First-principles data

orthorhombic CO [Pnma] was studied in r2SCAN+rVV10, where its cell volume equals 153.1 Å³ and its number of formula units Z equals 4.
orthorhombic LuSi [Cmcm] was studied in r2SCAN, where its volume of the unit cell equals 158.6 Å³ and its number of atoms in the cell equals 8.
Within r2SCAN, SrWN3 [C2/c] is found to have a conventional cell volume of 648.4 Å³ and a number of formula units Z of 8.
rhombohedral ScB4N5 [R3m] was studied in SevenNet-0 (machine-learned potential), where its unit cell volume (hexagonal axes) equals 213.6 Å³ and its number of formula units Z equals 3.
cubic ZrOSe [P213] was studied in SevenNet-0 (machine-learned potential), where its cell volume V (Z = 4) equals 205.7 Å³.
Within PBE, monoclinic ordered HgS0.5Se0.5 [Cm] is found to have a unit cell volume of 693.8 Å³ and a number of atoms in the cell of 24.
NaAgTlPO4 [I-4] was studied in PBEsol, where its volume of the unit cell (Z = 2) equals 230.9 Å³.
Within PET-MAD-S 1.6 (machine-learned potential), orthorhombic NiZnSn8 [C222] is found to have a unit-cell volume of 483.0 Å³, a number of formula units Z of 2 and a volume per atom of 24.15 Å³.